Nb3Ti3Ge2Si (space group P-62m) by DFT-r2SCAN → unscreened Drude plasma frequency ħω_p 2.08 eV, minimum unscreened plasma energy over polarizations 1.73 eV, lowest volume plasmon energy E_p 19.20 eV, localized surface plasmon resonance quality factor −ε_1/ε_2 at 633 nm 0.17, solar absorptance of an opaque sample 43 %, visible light transmittance of a 10 nm film 21 %
Zn4Ni2Y (space group P42/mnm) by DFT-r2SCAN → unscreened Drude plasma frequency ħω_p 4.87 eV, minimum unscreened plasma energy over polarizations 4.39 eV, lowest volume plasmon energy E_p 13.13 eV, localized surface plasmon resonance quality factor −ε_1/ε_2 at 633 nm 0.41, solar absorptance of an opaque sample 35 %, visible light transmittance of a 10 nm film 27 %
Al2La4Ca (space group R-3m) by DFT-r2SCAN → unscreened Drude plasma frequency ħω_p 2.54 eV, minimum unscreened plasma energy over polarizations 2.34 eV, lowest volume plasmon energy E_p 11.21 eV, localized surface plasmon resonance quality factor −ε_1/ε_2 at 633 nm 0.18, solar absorptance of an opaque sample 40 %, visible light transmittance of a 10 nm film 22 %
RhMn2Ge (space group F-43m) by DFT-r2SCAN → unscreened Drude plasma frequency ħω_p 4.30 eV, lowest volume plasmon energy E_p 17.44 eV, solar absorptance of an opaque sample 50 %, visible light transmittance of a 10 nm film 29 %, average interband ε₂ between 800 and 2500 nm 22
MgPd8Sn2 (space group Immm) by DFT-r2SCAN → unscreened Drude plasma frequency ħω_p 4.97 eV, minimum unscreened plasma energy over polarizations 4.49 eV, localized surface plasmon resonance quality factor −ε_1/ε_2 at 633 nm 0.35, solar absorptance of an opaque sample 36 %, visible light transmittance of a 10 nm film 25 %, hyperbolic bandwidth 0.00 eV
Pd6GeSb (space group P4/mmm) by DFT-r2SCAN → unscreened Drude plasma frequency ħω_p 3.70 eV, minimum unscreened plasma energy over polarizations 3.53 eV, lowest volume plasmon energy E_p 14.38 eV, localized surface plasmon resonance quality factor −ε_1/ε_2 at 633 nm 0.13, solar absorptance of an opaque sample 38 %, visible light transmittance of a 10 nm film 13 %
ZnGa4Bi (space group C2/m) by DFT-r2SCAN → unscreened Drude plasma frequency ħω_p 3.25 eV, minimum unscreened plasma energy over polarizations 2.65 eV, lowest volume plasmon energy E_p 13.51 eV, localized surface plasmon resonance quality factor −ε_1/ε_2 at 633 nm 0.15, solar absorptance of an opaque sample 31 %, visible light transmittance of a 10 nm film 9 %
TaTeSe (space group P21/m) by r²SCAN+rVV10 → unscreened Drude plasma frequency ħω_p 3.67 eV, minimum unscreened plasma energy over polarizations 2.02 eV, lowest volume plasmon energy E_p 19.60 eV, solar absorptance of an opaque sample 55 %, visible light transmittance of a 10 nm film 60 %, hyperbolic bandwidth 0.51 eV
Ca2NiAl4Si2 (space group I4/mmm) by DFT-r2SCAN → unscreened Drude plasma frequency ħω_p 2.26 eV, minimum unscreened plasma energy over polarizations 1.45 eV, lowest volume plasmon energy E_p 15.07 eV, solar absorptance of an opaque sample 53 %, visible light transmittance of a 10 nm film 19 %, hyperbolic bandwidth 0.00 eV
Sc2Ni2Rh4B (space group I4/mmm) by DFT-r2SCAN → unscreened Drude plasma frequency ħω_p 4.32 eV, minimum unscreened plasma energy over polarizations 3.71 eV, lowest volume plasmon energy E_p 10.74 eV, solar absorptance of an opaque sample 43 %, visible light transmittance of a 10 nm film 17 %, hyperbolic bandwidth 0.00 eV
Al2GaCa (space group Pnma) by DFT-r2SCAN → unscreened Drude plasma frequency ħω_p 3.23 eV, minimum unscreened plasma energy over polarizations 1.84 eV, lowest volume plasmon energy E_p 13.21 eV, solar absorptance of an opaque sample 44 %, visible light transmittance of a 10 nm film 17 %, hyperbolic bandwidth 0.11 eV
Ir3MgY2Si4 (space group P-4m2) by DFT-r2SCAN → unscreened Drude plasma frequency ħω_p 4.36 eV, minimum unscreened plasma energy over polarizations 2.80 eV, lowest volume plasmon energy E_p 18.22 eV, localized surface plasmon resonance quality factor −ε_1/ε_2 at 633 nm 0.35, solar absorptance of an opaque sample 41 %, visible light transmittance of a 10 nm film 37 %